With PET-MAD, anharmonic (SCPH), at 300 K, on a structure that the potential relaxed and DFT didn't, we obtain for cubic TcO3 (technetium trioxide) (Pm-3m) (temperature: 300) an equilibrium volume at 300 K (SCPH, MLIP) of 13.08 Å3/atom and a vibrational entropy at 300 K from SCPH with a machine-learning potential of 66.8 J/(mol K).

With r2SCAN, we obtain for tetragonal Fe5Ga2Al (I4/mmm) an energy above the convex hull of 91 meV/atom, an atomization energy per atom of 4.15 eV atom⁻¹, a density of states at the Fermi level of 0.56 per eV per atom, a bare Sommerfeld coefficient of 10.48 mJ/(mol K²) and a density of 7.35 g/cm3.

Calculations on cubic Mg2PdAg (Fm-3m) with PBEsol yield a lowest zone-center optical phonon frequency (negative if imaginary) of 95.00 cm⁻¹, an average linear thermal expansion coefficient at 300 K of 17.84 ×10⁻⁶ K⁻¹, a macroscopic Grüneisen parameter at 300 K of 1.995, a heat capacity at constant pressure (300 K) of 97.60 J/(mol K) and a S at 298.15 K of 142.68 J/(mol K).

Calculations on V2NiIr9 (P4/mmm) with r2SCAN yield an energy above the convex hull of 29 meV/atom, an atomization energy per atom of 6.85 eV atom⁻¹, a density of states at the Fermi level of 0.86 per eV per atom, a bare Sommerfeld coefficient of 24.2 mJ/(mol K²), a density of 19.1 g/cm3 and a SOC-corrected formation energy of -0.345 eV atom⁻¹.

With r2SCAN, we obtain for orthorhombic Pd4AgGa (Cmmm) an energy above the convex hull of 65 meV/atom, an atomization energy per atom of 3.98 eV atom⁻¹, a density of states at the Fermi level of 0.33 per eV per atom, a bare Sommerfeld coefficient of 4.68 mJ/(mol K²) and a density of 11.06 g/cm3.

With PBEsol+DMFT, we obtain for the rhombohedral FeCu2Al4(10-11) surface (R-3m) (10.5 Å thick film) a Sommerfeld constant of 8.981 mJ/(mol K²).

With r2SCAN+U, we obtain for cubic BaW4O12 (Im-3m) a density of states at the Fermi level of 0.17 per eV per atom, a bare Sommerfeld coefficient of 6.6 mJ/(mol K²), a density of 7.65 g/cm3 and a density of states at the Fermi level with spin-orbit coupling of 0.16 per eV per atom.

With r2SCAN+rVV10, we obtain for monoclinic Ga3AsTe3 (Cm) an energy above the convex hull of 22 meV/atom, an atomization energy per atom of 3.19 eV atom⁻¹, a density of states at the Fermi level of 0.006 per eV per atom, a bare Sommerfeld coefficient of 0.098 mJ/(mol K²), a density of 5.59 g/cm3 and a SOC-corrected formation energy of -0.372 eV atom⁻¹.

With r2SCAN, we obtain for monoclinic Pr2Mo2C3 (P21/c) an energy above the convex hull of 0.0 meV/atom, a density of states at the Fermi level of 0.36 per eV per atom, a bare Sommerfeld coefficient of 6.02 mJ/(mol K²) and a density of 7.52 g/cm3.

With r2SCAN, we obtain for rhombohedral Na2BaCd2Sn2 (R-3m) an energy above the convex hull of 0.0 meV/atom, an atomization energy per atom of 2.29 eV atom⁻¹, a density of states at the Fermi level of 0.12 per eV per atom, a bare Sommerfeld coefficient of 1.96 mJ/(mol K²), a density of 5.10 g/cm3 and a SOC-corrected formation energy of -0.457 eV atom⁻¹.

Calculations on orthorhombic In5Bi3 (Cmmm) with r2SCAN+rVV10 yield an energy above the convex hull of 109 meV/atom, an atomization energy per atom of 2.53 eV atom⁻¹, a density of states at the Fermi level of 0.54 per eV per atom, a bare Sommerfeld coefficient of 10.16 mJ/(mol K²), a density of 8.80 g/cm3 and a SOC-corrected formation energy of 0.076 eV atom⁻¹.

With PBEsol+DMFT, we obtain for hexagonal RuCo5Cu2 (P-6m2) (+2.25% [11-20]/[0001] shear strain) a Sommerfeld constant of 82.32 mJ/(mol K²).